DFT results

1. ScFeCo2Sb2 (space group Pmn21): DFT (r2SCAN) site moments (Sc) -0.04 μB, site moments (Fe) 3.04 μB